Ti3Cr5 in Cmmm
functional: PET-OMat-S (machine-learned potential)
cell volume V (16 atoms): 216.4 Å³
volume per atom: 13.53 Å³

fluorite-type SnO2 in Fm-3m
functional: r²SCAN
cell volume V: 130.7 Å³
number of formula units Z: 4
volume per atom: 10.89 Å³

ZnRhY in P-62m
functional: r²SCAN
cell volume V (Z = 3): 168.7 Å³

Ga2Al2N3P in P3m1
functional: vdW-DF2
cell volume V: 110.3 Å³
number of atoms in the cell: 8

GaAs
functional: GFN1-xTB (tight binding)
cell volume V: 192.7 Å³
number of formula units Z: 4

In2Cu2CoNi in P-6m2
functional: PBE
cell volume V: 88.41 Å³
number of atoms in the cell: 6

ordered Al0.5Ga0.5P0.75As0.25 in Amm2
functional: PET-OMat-S (machine-learned potential)
cell volume V (16 atoms): 344.6 Å³
volume per atom: 21.54 Å³

AlAuNI in R3m
functional: rev-vdW-DF2
cell volume V (hexagonal axes, 12 atoms): 246.1 Å³
volume per atom: 20.51 Å³

α-quartz SiO2
functional: MACE-MPA-0 (machine-learned potential)
cell volume V (Z = 3): 120.3 Å³

Ga3TiSi2 in P4/mbm
functional: r²SCAN
cell volume V: 401.5 Å³
number of formula units Z: 4
volume per atom: 16.73 Å³

rock-salt HfN in Fm-3m
functional: PBE
cell volume V (8 atoms): 92.55 Å³

SnPbSe2 in Pmm2
functional: r²SCAN
cell volume V (4 atoms): 115.3 Å³

BeCN2 in I-4m2
functional: r²SCAN
cell volume V (Z = 2): 75.76 Å³
volume per atom: 9.470 Å³

ScSe in P6_3/mmc
functional: PBEsol
cell volume V (12 atoms): 235.9 Å³

BeTiN2 in P-4m2
functional: r2SCAN+rVV10
cell volume V: 39.44 Å³
number of atoms in the cell: 4

MnCoFe2 in R3m
functional: PBE
remark: doubtful
cell volume V (hexagonal axes): 130.8 Å³
number of formula units Z: 3

Ca2Tl3Cl7 in Cmmm
functional: r2SCAN+rVV10
cell volume V (24 atoms): 699.8 Å³

Al4SiC4 in P63mc
functional: AM05
cell volume V (18 atoms): 201.7 Å³

MoTaGe2Si2 in C2/m
functional: MACE-MPA-0 (machine-learned potential)
cell volume V (Z = 2): 179.8 Å³

Ge2SSe in Pmn2_1
functional: rev-vdW-DF2
cell volume V: 178.5 Å³
number of formula units Z: 2

Al2GeS in I-42d
functional: LDA
cell volume V: 338.8 Å³
number of atoms in the cell: 16

Al2BiLuO6 in R3
functional: r²SCAN
cell volume V (hexagonal axes, Z = 3): 315.2 Å³
volume per atom: 10.51 Å³

Cd3HgSe4 in R-3m
functional: PET-OMat-S (machine-learned potential)
cell volume V (hexagonal axes, 24 atoms): 574.9 Å³

TeSe11 in C2
functional: r2SCAN+rVV10
cell volume V (24 atoms): 659.6 Å³

half-Heusler TiPtSn in F-43m
functional: PBEsol
cell volume V: 233.1 Å³
number of atoms in the cell: 12

AlHf3B8 in P6/mmm
functional: r²SCAN
cell volume V (Z = 1): 114.7 Å³

PbSnMg6NF in F-43m
functional: r²SCAN
cell volume V: 701.5 Å³
number of formula units Z: 4

FeVB2O6 in R-3
functional: r2SCAN+U
cell volume V (hexagonal axes): 270.0 Å³
number of atoms in the cell: 30

Ba2Sr2InGa3Al4 in I4mm
functional: r2SCAN+D4
cell volume V (24 atoms): 649.6 Å³
volume per atom: 27.07 Å³

Ga2In2P2SbAs in P1
functional: PBEsol
cell volume V: 405.7 Å³
number of formula units Z: 2
volume per atom: 25.36 Å³

Na2MgZrTe4 in P2/m
functional: PBEsol
cell volume V (8 atoms): 226.0 Å³
volume per atom: 28.25 Å³

NiCu3 in Pmm2
functional: MS-PBEl
cell volume V: 44.58 Å³
number of formula units Z: 1
volume per atom: 11.15 Å³